First-principles data

Task: estimate the r²SCAN result for Zr6C2N in P-3m1.
Answer: E_form -0.9 eV atom⁻¹

As measured, Na2SiO3 (Cmc21) has a formation enthalpy of -1554.9 kJ/mol (298 K).
Q: What does HSE06+D3 give for Na2SiO3 in Cmc21?
A: The E_form is -2.5 eV atom⁻¹.

Task: estimate the r²SCAN result for TaSmNaKO5 in P4/nmm.
Answer: E_form -3.0 eV atom⁻¹

Q: What does r²SCAN give for AlPtRh in I4mm?
A: The E_form is -0.8 eV atom⁻¹.

Q: What does r2SCAN+U give for Cu2NaO3 in Cmmm?
A: The E_form is -0.9 eV atom⁻¹.

Task: estimate the r2SCAN+rVV10 result for Sn2NiAuPd in P3m1.
Answer: E_form -0.2 eV atom⁻¹

Task: estimate the rev-vdW-DF2 result for MoZrHfTe6 in P3m1.
Answer: E_form -0.6 eV atom⁻¹

Task: estimate the r2SCAN+rVV10 result for BiSb3S6 in P21/m.
Answer: E_form -0.3 eV atom⁻¹

Task: estimate the r2SCAN+U result for CrMg30BaO32 in P4/mmm.
Answer: E_form -2.9 eV atom⁻¹

Q: What does r²SCAN give for cubic double perovskite Sr2CdWO6 in Fm-3m?
A: The E_form is -2.6 eV atom⁻¹.

Experiment gives CaAl2 (Fd-3m) a formation enthalpy of -100 kJ/mol.
Task: estimate the RPA@r2SCAN result for CaAl2 in R-3m.
Answer: E_form 0.0 eV atom⁻¹

Q: What does HSE06 give for ZrScBa2O6 in Fm-3m (remark: doubtful: it includes the strain energy of another functional's geometry)?
A: The E_form is -3.1 eV atom⁻¹.